tetragonal La2Pd4AgP3 (space group P-4m2, tetragonal)
functional: r2SCAN
real part of the relative permittivity at 633 nm: 2.8
imaginary permittivity ε″ at 633 nm: 12

Ti2IrZn (space group P4/mmm)
functional: r2SCAN
real part of the relative permittivity at 633 nm: 0.48
imaginary permittivity ε″ at 633 nm: 25

EuCo2As2 (space group I4/mmm)
functional: r2SCAN
real part of the relative permittivity at 633 nm: -1.0
imaginary permittivity ε″ at 633 nm: 15

tetragonal Ca2ScAlO (space group P4/mmm, tetragonal)
functional: r2SCAN
real part of the relative permittivity at 633 nm: -2.2
imaginary permittivity ε″ at 633 nm: 21

Nb6Ru2Al (space group C2/m)
functional: r2SCAN
real part of the relative permittivity at 633 nm: -3.7
imaginary permittivity ε″ at 633 nm: 34

orthorhombic Ca5Al (space group Cmmm, orthorhombic)
functional: r2SCAN
real part of the relative permittivity at 633 nm: -9.1
imaginary permittivity ε″ at 633 nm: 11

Sr2Rh4ZnGe3 (space group P-4m2)
functional: r2SCAN
real part of the relative permittivity at 633 nm: -4.0
imaginary permittivity ε″ at 633 nm: 17

monoclinic SrCaLa2Se4 (space group P2/m, monoclinic)
functional: r2SCAN+rVV10
real part of the relative permittivity at 633 nm: 1.2
imaginary permittivity ε″ at 633 nm: 2.4

ScPt2In (space group Fm-3m)
functional: r2SCAN
real part of the relative permittivity at 633 nm: -8.6
imaginary permittivity ε″ at 633 nm: 5.2

YbGa4Ge2 (space group I4cm)
functional: r2SCAN
real part of the relative permittivity at 633 nm: -1.8
imaginary permittivity ε″ at 633 nm: 31

tetragonal Y2Rh5Ge2Bi (space group P4/mbm, tetragonal)
functional: r2SCAN
real part of the relative permittivity at 633 nm: 2.7
imaginary permittivity ε″ at 633 nm: 15

tetragonal Ca2Pd3GeSi4 (space group P-4m2, tetragonal)
functional: r2SCAN
real part of the relative permittivity at 633 nm: -4.3
imaginary permittivity ε″ at 633 nm: 17

half-Heusler TiFeSb
functional: r2SCAN
real part of the relative permittivity at 633 nm: 12
imaginary permittivity ε″ at 633 nm: 11

ZnGa3As4 (space group I-42m)
functional: r2SCAN
real part of the relative permittivity at 633 nm: 5.0
imaginary permittivity ε″ at 633 nm: 1.6

monoclinic Y6Rh2Te3S (space group C2/m, monoclinic)
functional: r2SCAN+rVV10
real part of the relative permittivity at 633 nm: 10
imaginary permittivity ε″ at 633 nm: 4.8

cubic HfFeNi4 (space group F-43m, cubic)
functional: r2SCAN
real part of the relative permittivity at 633 nm: -14
imaginary permittivity ε″ at 633 nm: 24

orthorhombic BaLaNi2Ge4 (space group Amm2, orthorhombic)
functional: r2SCAN
real part of the relative permittivity at 633 nm: 3.0
imaginary permittivity ε″ at 633 nm: 13

orthorhombic YRhZn (space group Cmcm, orthorhombic)
functional: r2SCAN
real part of the relative permittivity at 633 nm: 0.78
imaginary permittivity ε″ at 633 nm: 15

cubic Sr8Rh5 (space group Pm-3m, cubic)
functional: r2SCAN
real part of the relative permittivity at 633 nm: -5.6
imaginary permittivity ε″ at 633 nm: 12

Sc6MnGa2 (space group P-62m)
functional: r2SCAN
real part of the relative permittivity at 633 nm: -0.08
imaginary permittivity ε″ at 633 nm: 12

tetragonal Y2In9Sn (space group P4/mmm, tetragonal)
functional: r2SCAN
real part of the relative permittivity at 633 nm: -29
imaginary permittivity ε″ at 633 nm: 26

hexagonal ZrCuAuAl (space group P63mc, hexagonal)
functional: r2SCAN
real part of the relative permittivity at 633 nm: 10
imaginary permittivity ε″ at 633 nm: 18

tetragonal YScP (space group I4/mmm, tetragonal)
functional: r2SCAN
real part of the relative permittivity at 633 nm: 3.9
imaginary permittivity ε″ at 633 nm: 10

Sc2PdPt2Zn (space group Ibam)
functional: r2SCAN
real part of the relative permittivity at 633 nm: -2.4
imaginary permittivity ε″ at 633 nm: 26